DFT-r2SCAN run on BiZn2VO6 in P-1 finished: volumetric mass density = 6.22 g/cc, decomposition energy ΔE_d (compound minus competing phases) = 3 meV/atom, cohesive energy per atom = 4.62 eV atom⁻¹
DFT-r2SCAN run on Ca3Al3NbSi2O14 in P321 finished: Al quadrupolar coupling magnitude = 6.65 MHz, highest Al NQR frequency = 1.99 MHz, principal EFG component V_zz at the Nb site = -5.48 ×10²¹ V/m², (V_xx − V_yy)/V_zz at the Nb site = 0.00, Nb quadrupolar coupling magnitude = 42.4 MHz, highest Nb NQR frequency = 7.07 MHz
r²SCAN+U+rVV10 run on C4H14N2O10S2V in P-1 finished: magnetisation μ_0M = 0.039 T
r²SCAN shifted to the HSE06 gap run on CaPrO(BO3) in Pnma finished: refractive index along the a axis at 589 nm = 1.78, refractive index at 589 nm for light polarized along b = 1.77, refractive index at 589 nm for light polarized along c = 1.80
DFT-r2SCAN run on LiLa4AlO8 in Cmmm finished: energy separation between the two highest valence bands = 0.09 eV
r²SCAN+rVV10 run on InSn5Te6 in C2/m finished: Te 5s orbital occupancy per atom = 1.8, occupied Te 5s band center relative to the Fermi level = -11.49 eV, Te 5p orbital occupancy per atom = 4.3, occupied Te 5p band center relative to the Fermi level = -3.03 eV
DFT-r2SCAN run on Nb5Te4 in I4/m finished: nearest-neighbour bond length d(Nb–Te) = 2.79 angstrom, NN Nb–Nb separation = 2.95 angstrom
DFT-HSE06 run on NbRh in P2/m, (0 0 1)-oriented surface, 18.0 Å film finished: E_vac − E_F = 4.37 eV
r²SCAN+U run on Li3UO4 in I4/mmm finished: shear modulus = 69.2 GPa, elastic modulus (E) = 170 GPa, Poisson ratio = 0.23, volumetric mass density = 6.41 g/cc, bulk modulus B = 100 GPa, universal anisotropy index (5G_V/G_R + K_V/K_R − 6) = 0.17
DFT-r2SCAN run on KCo2Se2 in I4/mmm finished: centroid of the K-projected phonon DOS = 106 cm^-1, centroid of the Co-projected phonon DOS = 161 cm^-1, centroid of the Se-projected phonon DOS = 149 cm^-1
Boltzmann equation in r²SCAN run on Zr3WN6 in Cmc21 finished: ratio of coherence conductivity κ_c to total lattice thermal conductivity κ_L at 300 K (BTE with the r2SCAN functional) = 6.39 %, lattice thermal conductivity anisotropy ratio κ_max/κ_min at 300 K (BTE, r2SCAN) = 1.67, lowest principal lattice thermal conductivity at 300 K from the phonon Boltzmann equation with r2SCAN force constants = 4.63 W/m-K, average phonon linewidth-to-frequency ratio at 300 K from the Boltzmann transport equation with r2SCAN = 1.68 %, average lattice thermal conductivity at 300 K (r2SCAN) = 6.5 W/m-K
HSE06+SOC run on interface of SiGe (96.875% Ge) with In0.1875Al0.8125As0.9375Sb0.0625 (substrate: Ge(110)) finished: barrier height for holes going from Si0.03125Ge0.96875 to In0.1875Al0.8125As0.9375Sb0.0625 = 0.834 eV, calculated band gap of Si0.03125Ge0.96875 = 0.724 eV, calculated band gap of In0.1875Al0.8125As0.9375Sb0.0625 = 1.52 eV
r²SCAN+rVV10 run on Ba3Si2P4 in C2/c, at 300 K finished: phonon thermal conductivity in the a direction inside one 100 nm grain = 1.0 W/m-K, b-axis κ_ph within one 100 nm crystallite = 0.80 W/m-K, lattice contribution to the thermal conductivity along c within one grain of size 100 nm = 0.86 W/m-K
r²SCAN with HSE06 band edges run on clinopyroxene MgGeO3 in C2/c, vacant Ge site (VGe) (remark: further charges may be stable) finished: emission FWHM at 300 K for hole capture in charge state -1 = 0.75 eV
DFT-r2SCAN run on GdYV2O8 in I-4m2, at 600 K finished: a-axis phonon thermal conductivity κ_ph = 3.7 W/m-K, κ_lat (b axis) = 3.7 W/m-K, κ_ph ∥ c = 4.5 W/m-K
DFT-PBEsol run on In3PtSn8 in Pm-3m (remark: without LO-TO splitting) finished: highest optical phonon frequency at Γ = 141 cm^-1
HSE12 run on Ac2SeSBr2 in P-4m2, +1.5% biaxial strain in the (001) plane, other dimensions held finished: calculated band gap E_g = 4.17 eV
Boltzmann equation in PET-MAD, on a structure that the potential relaxed and DFT didn't run on Rb3LiAg2Si3Te9 in P213, temperature: 300 finished: average phonon linewidth-to-frequency ratio at 300 K from the Boltzmann transport equation with a machine-learned interatomic potential = 8.67 %
r²SCAN+rVV10 with HSE06 band edges run on ZnIn2Se2S2 in P1, vacant In site (VIn), site 1a at 0.5 0.49 0.0, in the growth that favours it most finished: E_f(q = -3, E_F = E_VBM) = 7.04 eV
r²SCAN+SOC run on K3AgPb2O6 in C2/m finished: electronic band gap at the r2SCAN+SOC level = 0.29 eV
DFT-r2SCAN run on BaTaO3 in Pm-3m finished: centroid of the Ba-projected phonon DOS = 108 cm^-1, centroid of the Ta-projected phonon DOS = 178 cm^-1, centroid of the O-projected phonon DOS = 414 cm^-1
PET-OMAD-S (machine-learned potential) run on MgCu2Sn in Fm-3m finished: enthalpy of formation = -0.07 eV atom⁻¹
r²SCAN+SOC run on MgNiO3 in Pnma finished: SOC-induced valence-band spin splitting = 0.00 meV, valence-band spin-splitting coefficient α = 0.00 eV Å, conduction-band spin splitting = 0.00 meV, conduction-band spin-splitting constant α = 0.00 eV Å
r²SCAN+SOC run on ZrSnO3 in R-3, electron carriers finished: peak relaxation-time-normalized power factor at 300 K = 32 ×10¹⁰ W/(m K² s), peak relaxation-time-normalized power factor at 600 K = 51 ×10¹⁰ W/(m K² s), peak relaxation-time-normalized power factor at 900 K = 65 ×10¹⁰ W/(m K² s)